{"formula": "hexagonal Al₂CoNb₆", "sg": "P6̄2m", "xc": "DFT (r2SCAN)", "C11 [GPa]": 281, "C12 [GPa]": 107, "C13 [GPa]": 141, "C33 [GPa]": 252, "C44 [GPa]": 81.3}
{"formula": "cubic CuHfInRh", "sg": "F4̄3m", "xc": "DFT (r2SCAN)", "C11 [GPa]": 195, "C12 [GPa]": 144, "C44 [GPa]": 72.2}
{"formula": "triclinic AsBiNiO₅", "sg": "P1̄", "xc": "r2SCAN+U", "C44 [GPa]": 40.2, "C55 [GPa]": 52.2, "C66 [GPa]": 39.4, "C14 [GPa]": 5.9, "C15 [GPa]": -1.1, "C16 [GPa]": 11.0}
{"formula": "tetragonal AsLiMn", "sg": "P4/nmm", "xc": "DFT (r2SCAN)", "C11 [GPa]": 105, "C12 [GPa]": 18.5, "C13 [GPa]": 23.7, "C33 [GPa]": 90.3, "C44 [GPa]": 34.4, "C66 [GPa]": 34.2}
{"formula": "triclinic C₁₄H₁₈Ag₂I₄N₂", "sg": "P1̄", "xc": "r2SCAN+rVV10", "C24 [GPa]": 6.5, "C25 [GPa]": 2.5, "C26 [GPa]": 3.5, "C34 [GPa]": -2.2, "C35 [GPa]": -2.2, "C36 [GPa]": 1.5}
{"formula": "triclinic La₄O₁₂Zr₃", "sg": "P1̄", "xc": "DFT (r2SCAN)", "C44 [GPa]": 67.3, "C55 [GPa]": 56.3, "C66 [GPa]": 68.8, "C14 [GPa]": -5.2, "C15 [GPa]": 7.8, "C16 [GPa]": -11.3}
{"formula": "orthorhombic AgBaGa₂Mg", "sg": "Imm2", "xc": "DFT (r2SCAN)", "C11 [GPa]": 88.1, "C12 [GPa]": 16.9, "C13 [GPa]": 36.9, "C22 [GPa]": 93.5, "C23 [GPa]": 34.6, "C33 [GPa]": 72.0}
{"formula": "Tutton salt Rb₂Zn(SeO₄)₂·6H₂O", "xc": "DFT (r2SCAN)", "C44 [GPa]": 9.0, "C55 [GPa]": 14.4, "C66 [GPa]": 6.0, "C15 [GPa]": -5.7, "C25 [GPa]": 1.3, "C35 [GPa]": -2.2}
{"formula": "tetragonal AlMnV", "sg": "I4mm", "xc": "DFT (r2SCAN)", "C11 [GPa]": 181, "C12 [GPa]": 62.3, "C13 [GPa]": 60.5, "C33 [GPa]": 202, "C44 [GPa]": 114, "C66 [GPa]": 122}
{"formula": "monoclinic CuGa₂O₁₂Se₄", "sg": "P2₁/c", "xc": "r2SCAN+rVV10", "C44 [GPa]": 22.6, "C55 [GPa]": 21.5, "C66 [GPa]": 14.8, "C15 [GPa]": 0.4, "C25 [GPa]": -7.3, "C35 [GPa]": -6.1}
{"formula": "CuBeGaSe3", "sg": "Cm", "xc": "DFT (r2SCAN)", "C46 [GPa]": -10.1}
{"formula": "Y2Pt8As", "sg": "Amm2", "xc": "DFT (r2SCAN)", "C11 [GPa]": 294, "C12 [GPa]": 119, "C13 [GPa]": 133, "C22 [GPa]": 225, "C23 [GPa]": 133, "C33 [GPa]": 224}